DFT results

When Pb4Rh2Au2CN in I4/mmm is calculated with DFT (r2SCAN), the volume of the unit cell is 417.9 Å³, the number of formula units Z is 2 and the volume per atom is 20.90 Å³.